r2SCAN run on D022 Pd3In, Sb(Pd) (site 2 of 2), 1 out of 24 (remark: doubtful) finished: substitution energy E_sub = 0.7 eV
r2SCAN run on tetragonal CaRuFeSi2 in I-4m2, Cu(Fe), 1 out of 5 finished: substitution energy E_sub = -0.7 eV
HSE06 run on 1T-tin diselenide in P-3m1, Mo(Sn), 1 out of 9 (remark: doubtful: it includes the strain energy of another functional's geometry) finished: substitution energy E_sub = 1.2 eV
MACE-MPA-0+D3(BJ) (machine-learned potential) run on monoclinic Zn4S3Te in Cm, Cl(S) (site 5 of 6), 1 out of 12 finished: substitution energy E_sub = 0.4 eV
r2SCAN run on anatase (titanium dioxide), Ru(Ti), 1 out of 10 finished: substitution energy E_sub = 7.5 eV
PBEsol run on trigonal In5GaTe4Se2 in P3m1, Pb(In) (site 4 of 5), 1 out of 15 finished: substitution energy E_sub = 0.1 eV
r2SCAN run on CsCl-type iron monosilicide, Ge(Fe), 1 out of 16 finished: substitution energy E_sub = 5.5 eV
r2SCAN+D3(BJ) run on trigonal Hf2S3Se in P3m1, As(S) (site 1 of 3), 1 out of 12 finished: substitution energy E_sub = 3.1 eV